| compound | space group | system | method | calculated band gap [eV] |
|---|---|---|---|---|
| CaYIr | F-43m | - | HSE | 0.00 |
| YTaPb | P4/nmm | on the lattice of YTaGe | HSE | 0.00 |